{"formula": "Ir2Fe3Ti4Sb3", "sg": "R3m, No. 160", "xc": "DFT (r2SCAN)", "remark": "the magnetic order is undecided", "total spin moment [μB/formula unit]": 3.20}
{"formula": "inverse Heusler CoMn2Si", "xc": "DFT (LDA)", "remark": "doubtful", "total spin moment [μB/formula unit]": 2.99}
{"formula": "CsCu2S2", "sg": "Imm2", "xc": "r2SCAN+rVV10", "total spin moment [μB/formula unit]": 0.00}
{"formula": "Mn3CuLi2O8", "sg": "R-3m, No. 166", "xc": "DFT (r2SCAN)", "remark": "another spin order may be lower", "total spin moment [μB/formula unit]": 10.00}
{"formula": "SrIr2GeAs", "sg": "P4/nmm", "xc": "DFT (r2SCAN)", "total spin moment [μB/formula unit]": 0.00}
{"formula": "Ni2CoRu4", "sg": "Fmm2, No. 42", "xc": "DFT (PBEsol)", "remark": "another spin order may be lower", "total spin moment [μB/formula unit]": 0.67}
{"formula": "TlNi6Y12", "sg": "Im-3, No. 204", "xc": "DFT (r2SCAN)", "remark": "the magnetic order is undecided", "total spin moment [μB/formula unit]": 2.02}
{"formula": "K2Th5Sb6", "sg": "R-3m", "xc": "r2SCAN+rVV10", "total spin moment [μB/formula unit]": 0.00}
{"formula": "ZrFeSb", "sg": "F-43m", "xc": "DFT (r2SCAN)", "total spin moment [μB/formula unit]": 1.00}
{"formula": "VIn3O6", "sg": "R-3, No. 148", "xc": "DFT (r2SCAN)", "total spin moment [μB/formula unit]": 2.0}
{"formula": "MnNaSbO4", "sg": "P4_322, No. 95", "xc": "DFT (r2SCAN)", "total spin moment [μB/formula unit]": 0.00}
{"formula": "CaPbTi2O6", "sg": "R3", "xc": "r2SCAN+rVV10", "total spin moment [μB/formula unit]": 0.00}